Computed values

At the r2SCAN meta-GGA level, Mn5Si3 (space group I4/mcm) (remark: metallic, and in good metals electrons carry most of the heat) shows a Pugh ratio (K/G) of 1.66, a longitudinal sound velocity of 6.03 km s⁻¹, a transverse sound velocity of 3.48 km s⁻¹, a mean acoustic wave velocity of 3.87 km s⁻¹, a Debye temperature (Θ_D) of 495 K and a κ_min of 1.3 W/m-K.

At the r²SCAN+rVV10 level, C10H8F3NO (space group P-1, #2) shows a Pugh ratio (K/G) of 2.47, a longitudinal sound velocity of 3.33 km s⁻¹, a transverse sound velocity of 1.71 km s⁻¹, a mean acoustic wave velocity of 1.91 km s⁻¹, a Debye temperature (Θ_D) of 271 K and a κ_min of 0.85 W/m-K.

At the r2SCAN meta-GGA level, CaHfWO6 (space group P-31c, #163) shows a Pugh ratio (K/G) of 2.05, a longitudinal sound velocity of 5.16 km s⁻¹, a transverse sound velocity of 2.80 km s⁻¹, a mean acoustic wave velocity of 3.13 km s⁻¹, a Debye temperature (Θ_D) of 392 K and a κ_min of 1.1 W/m-K.

At the r2SCAN meta-GGA level, Sr2Pt4Zn3Ge (space group P-4m2) (remark: metallic, and in good metals electrons carry most of the heat) shows a Pugh ratio (K/G) of 4.43, a longitudinal sound velocity of 3.58 km s⁻¹, a transverse sound velocity of 1.49 km s⁻¹, a mean acoustic wave velocity of 1.69 km s⁻¹, a Debye temperature (Θ_D) of 186 K and a κ_min of 0.50 W/m-K.